DFT results

* CuZrGe [Pnma, #62]: r2SCAN unit cell volume 193.3 Å³, number of formula units Z 4, volume per atom 16.11 Å³